Calculated properties

Tl4SnS3 [#130] | r2SCAN+rVV10 | ΔE(VB1–VB2) 0.05 eV
Na4Ga3Si3O12Cl sodalite | r2SCAN meta-GGA | ΔE(VB1–VB2) 0.00 eV
CsSn2Cl5 [#140] | r2SCAN+rVV10 | ΔE(VB1–VB2) 0.00 eV
C14H18F2N6O6 [#2] | r2SCAN+rVV10 | ΔE(VB1–VB2) 0.02 eV
Ba8RhAs3Br4 [#166] | r2SCAN+rVV10 | ΔE(VB1–VB2) 0.00 eV
NaTlThCl6 [#163] | r2SCAN+rVV10 | ΔE(VB1–VB2) 0.39 eV
Rb2ZrO3 [#63] | r2SCAN meta-GGA | ΔE(VB1–VB2) 0.04 eV
Lu2(SO4)3 [#167] | r2SCAN meta-GGA | ΔE(VB1–VB2) 0.00 eV
RbSnIO6 [#182] | r2SCAN meta-GGA | ΔE(VB1–VB2) 0.00 eV
NaHoS2 [R-3m] | r2SCAN meta-GGA | ΔE(VB1–VB2) 0.00 eV
K3LiMg2Cl8 [#164] | r2SCAN+rVV10 | ΔE(VB1–VB2) 0.05 eV
K2NaAgCl4 [#74] | r2SCAN+rVV10 | ΔE(VB1–VB2) 0.01 eV
LiBaErS3 [#63] | r2SCAN meta-GGA | ΔE(VB1–VB2) 0.00 eV
Dy4B6O15 [#15] | r2SCAN meta-GGA | ΔE(VB1–VB2) 0.00 eV
K4Au2BiAs [Amm2] | r2SCAN+rVV10 | ΔE(VB1–VB2) 0.55 eV
Li8Sb2S [#71] | r2SCAN meta-GGA | ΔE(VB1–VB2) 0.21 eV
CsK2AlO3 [#12] | r2SCAN meta-GGA | ΔE(VB1–VB2) 0.02 eV
TbAl3(BO3)4 [R32] | r2SCAN meta-GGA | ΔE(VB1–VB2) 0.04 eV
CsS3 [#2] | r2SCAN+rVV10 | ΔE(VB1–VB2) 0.12 eV
CuBS2 [#4] | r2SCAN meta-GGA | ΔE(VB1–VB2) 0.03 eV
Mg3Mo2O8(SeO3) [P-1] | r2SCAN meta-GGA | ΔE(VB1–VB2) 0.01 eV
Rb2TiP2 [Ibam] | r2SCAN+rVV10 | ΔE(VB1–VB2) 0.83 eV
PbGaNbO5 [C2/c] | r2SCAN meta-GGA | ΔE(VB1–VB2) 0.89 eV
Bi2Se2S [#166] | r2SCAN+rVV10 | ΔE(VB1–VB2) 1.17 eV
TlSb(SO4)2 [#147] | r2SCAN meta-GGA | ΔE(VB1–VB2) 0.82 eV
BaZnF4 [#36] | r2SCAN meta-GGA | ΔE(VB1–VB2) 0.00 eV
BaCa(CO3)2 [#150] | r2SCAN meta-GGA | ΔE(VB1–VB2) 0.06 eV
Rb2AgLuI6 [Fm-3m] | r2SCAN+rVV10 | ΔE(VB1–VB2) 0.00 eV
C16H24Cl4N2Pd [#5] | r2SCAN+rVV10 | ΔE(VB1–VB2) 0.00 eV
C12H10Dy2O16 [P-1] | r2SCAN+rVV10 | ΔE(VB1–VB2) 0.00 eV
Li7PaO6 [#1] | r2SCAN meta-GGA | ΔE(VB1–VB2) 0.25 eV
C32H30O8S2 [P-1] | r2SCAN+rVV10 | ΔE(VB1–VB2) 1.08 eV